First-principles data

1. CaCu6O8 in Fm-3m: r²SCAN elastic shear modulus 45 GPa, Young modulus 123 GPa
2. HfNi2Si2 in I4/mmm, Zn substituting for Si (ZnSi), 1/10 substitution: LDA D(E) averaged from about 0.4 eV below to about 0.4 eV above EF 0.598 states/eV per atom
3. HfMnCo2Ir2Al2 in P-4m2: r²SCAN bulk modulus B0 201 GPa
4. Cs2LiAcCl6 in Fm-3m: r2SCAN+rVV10 energy above the hull (EAH) 44 meV atom⁻¹, cohesive energy 4.01 eV atom⁻¹, crystal density 3.79 g/cm³, E_form (SOC) -2.523 eV atom⁻¹
5. ZnFeF4 in P2/c: r2SCAN+U maximum local magnetic moment 3.48 μ_B, saturation magnetisation μ_0M_s 0.00 T, energy gain of the FM state over the most stable alternative spin configuration -1 meV per magnetic atom
6. SiSe2 in P21/c, Se interstitial (Se_i), growth conditions most conducive to defect formation: r2SCAN+rVV10 with HSE06 band edges (remark: further charges may be stable) defect formation energy at the valence band maximum (q = +2) 0.48 eV, defect formation energy at the valence band maximum (q = +1) 0.37 eV, defect formation energy at the valence band maximum (q = 0) 0.88 eV, defect formation energy at the valence band maximum (q = -1) 3.88 eV, defect formation energy at the valence band maximum (q = -2) 6.79 eV
7. Ga2SiSe in I-42d, Mg on Ga's site: r2SCAN with HSE06 band edges no. of unpaired electrons for defect charge 0 1, no. of unpaired electrons for defect charge -1 0.00
8. HInO2 in P213, Tl substituting for In, 1 in 8: PET-OMat-S (machine-learned potential) energy of substitution 2.33 eV